With r2SCAN+rVV10, we obtain for Rb$_{5}$OBrCl$_{2}$ in Immm, orthorhombic an E above hull of 32 meV atom⁻¹, a cohesive energy E$_{c}$ of 3.05 eV/atom and a density ρ of 3.18 g/cc.
With r2SCAN+rVV10, we obtain for Sr2Ca2BiSbO in I4mm an E above hull of 1 meV atom⁻¹, a cohesive energy E$_{c}$ of 4.22 eV/atom, a density ρ of 5.13 g/cc and an energy of formation including the spin-orbit interaction of -1.852 eV/atom.
Calculations on ErTeI in Pmmn with r2SCAN+rVV10 (remark: 4f levels left out) yield an E above hull of 4 meV atom⁻¹, a density ρ of 6.31 g/cc and an energy of formation including the spin-orbit interaction of -1.604 eV/atom.
With r2SCAN+rVV10, we obtain for Cl12 Re1 Se2 in Fdd2 an E above hull of 0.0 meV atom⁻¹, a cohesive energy E$_{c}$ of 2.61 eV/atom, a density ρ of 3.36 g/cc and an energy of formation including the spin-orbit interaction of -0.664 eV/atom.
With r2SCAN+rVV10, we obtain for Ba3Ni in Cmcm an E above hull of 106 meV atom⁻¹, a cohesive energy E$_{c}$ of 2.79 eV/atom and a density ρ of 4.54 g/cc.
Calculations on CsCrAs$_{2}$O$_{7}$ in P2$_{1}$/c, monoclinic with r2SCAN+U yield an E above hull of 0.0 meV atom⁻¹ and a density ρ of 4.42 g/cc.
With DFT (r2SCAN), we obtain for lithium dysprosium rhodium antimonide (LiDyRhSb) in F$\bar{4}$3m, cubic (remark: 4f levels left out) an E above hull of 25 meV atom⁻¹, a density ρ of 9.10 g/cc and an energy of formation including the spin-orbit interaction of -0.942 eV/atom.
Calculations on cesium copper fluoride (Cs$_{4}$Cu$_{3}$F$_{10}$) in C2, monoclinic with DFT (r2SCAN) yield an E above hull of 3 meV atom⁻¹, a cohesive energy E$_{c}$ of 3.79 eV/atom and a density ρ of 4.86 g/cc.
With r2SCAN+rVV10, we obtain for Ba4N2HI in R-3m an E above hull of 16 meV atom⁻¹, a cohesive energy E$_{c}$ of 3.79 eV/atom, a density ρ of 5.36 g/cc and an energy of formation including the spin-orbit interaction of -1.004 eV/atom.
Calculations on SrSiAs$_{2}$ in I$\bar{4}$2d, tetragonal with r2SCAN+rVV10 yield an E above hull of 26 meV atom⁻¹, a cohesive energy E$_{c}$ of 3.98 eV/atom and a density ρ of 4.40 g/cc.
Calculations on potassium uranium plutonium oxide (K$_{4}$U$_{3}$PuO$_{12}$) in Im$\bar{3}$m, cubic with r2SCAN+U yield an E above hull of 26 meV atom⁻¹ and a density ρ of 6.84 g/cc.
With r2SCAN+U, we obtain for rubidium plutonium tantalum oxide (Rb$_{2}$PuTa$_{3}$O$_{12}$) in R$\bar{3}$m, rhombohedral an E above hull of 50 meV atom⁻¹ and a density ρ of 6.52 g/cc.